We ran r2SCAN+rVV10 on AgCl12Cu5 (P-1, No. 2) and found that its energy of formation is -0.74 eV/atom.
We ran r2SCAN on Sr3Pd2Zn2P4 (P-3m1) and found that its energy of formation is -0.99 eV/atom.